Computed values

Sr2NO6H3 [#189] by r²SCAN => elastic constant (C11) 98.3 GPa, elastic constant (C12) 52.7 GPa, elastic constant (C13) 32.3 GPa, elastic constant (C33) 116 GPa, elastic constant (C44) 11.3 GPa
RhBiCa2O6 [#14] by r²SCAN => elastic constant (C44) 71.2 GPa, elastic constant (C55) 47.6 GPa, elastic constant (C66) 78.1 GPa, elastic constant (C15) -4.7 GPa, elastic constant (C25) 3.5 GPa, elastic constant (C35) 9.4 GPa
C8H9F2N3O4 [#4] by r²SCAN+rVV10 => elastic constant (C44) 9.0 GPa, elastic constant (C55) 15.0 GPa, elastic constant (C66) 8.2 GPa, elastic constant (C15) -0.4 GPa, elastic constant (C25) -1.7 GPa, elastic constant (C35) -6.8 GPa
C3H15Cl3MnNO3P [#4] by r²SCAN+rVV10 => elastic constant (C44) 11.4 GPa, elastic constant (C55) 13.0 GPa, elastic constant (C66) 8.8 GPa, elastic constant (C15) 2.3 GPa, elastic constant (C25) -1.2 GPa, elastic constant (C35) 3.1 GPa
Zn9Ir2Y3 [#71] by r²SCAN => elastic constant (C11) 171 GPa, elastic constant (C12) 51.9 GPa, elastic constant (C13) 94.4 GPa, elastic constant (C22) 138 GPa, elastic constant (C23) 89.3 GPa, elastic constant (C33) 145 GPa
Ti5CsTe8 [#12] by r²SCAN+rVV10 => elastic constant (C11) 74.0 GPa, elastic constant (C12) 29.6 GPa, elastic constant (C13) 28.3 GPa, elastic constant (C22) 78.7 GPa, elastic constant (C23) 19.5 GPa, elastic constant (C33) 73.3 GPa
Sc3ZnN [Cmmm] by r²SCAN => elastic constant (C44) 84.7 GPa, elastic constant (C55) 82.3 GPa, elastic constant (C66) 43.2 GPa
FeMnB2 [#38] by r²SCAN => elastic constant (C44) 200 GPa, elastic constant (C55) 195 GPa, elastic constant (C66) 215 GPa
Pb4CuS2O14H6 [#2] by r²SCAN => elastic constant (C45) 0.8 GPa, elastic constant (C46) -3.1 GPa, elastic constant (C56) -5.3 GPa
In2TiMg5 [#38] by r²SCAN => elastic constant (C11) 101 GPa, elastic constant (C12) 27.9 GPa, elastic constant (C13) 33.6 GPa, elastic constant (C22) 97.9 GPa, elastic constant (C23) 29.9 GPa, elastic constant (C33) 90.3 GPa
AgZnAsO4 [I-4] by r²SCAN => elastic constant (C11) 83.2 GPa, elastic constant (C12) 61.7 GPa, elastic constant (C13) 41.3 GPa, elastic constant (C33) 39.3 GPa, elastic constant (C44) 21.3 GPa, elastic constant (C66) 23.3 GPa
Nd2Li2Ge3 [#63] by r²SCAN => elastic constant (C11) 133 GPa, elastic constant (C12) 28.7 GPa, elastic constant (C13) 46.1 GPa, elastic constant (C22) 152 GPa, elastic constant (C23) 28.7 GPa, elastic constant (C33) 109 GPa
C5H8ClN3 [#12] by r²SCAN+rVV10 => elastic constant (C11) 35.8 GPa, elastic constant (C12) 14.6 GPa, elastic constant (C13) 10.3 GPa, elastic constant (C22) 38.2 GPa, elastic constant (C23) 11.3 GPa, elastic constant (C33) 16.0 GPa
CaSi7N10 [#7] by r²SCAN => elastic constant (C46) -9.0 GPa
K2PO3F [Pnma] by r²SCAN => elastic constant (C44) 14.3 GPa, elastic constant (C55) 16.2 GPa, elastic constant (C66) 8.4 GPa
Pt3Nb2 [#71] by r²SCAN => elastic constant (C11) 455 GPa, elastic constant (C12) 189 GPa, elastic constant (C13) 108 GPa, elastic constant (C22) 405 GPa, elastic constant (C23) 210 GPa, elastic constant (C33) 404 GPa